{"formula": "Ru2NiSc6", "sg": "Fmmm", "xc": "r2SCAN", "Sc-3d N(EF) per eV per Sc atom": 0.36, "Ni-3d N(EF) per eV per Ni atom": 0.23, "Ru-4d N(EF) per eV per Ru atom": 0.14}
{"formula": "AlYO3", "sg": "Cmcm", "measured": "AlYO3 (perovskite, Pnma): density = 5.37 g/cm³ (single crystal)", "xc": "r2SCAN", "ρ_calc [g/cc]": 5.35, "energy relative to the most stable decomposition products [meV atom⁻¹]": 130, "cohesive energy per atom [eV per atom]": 6.76}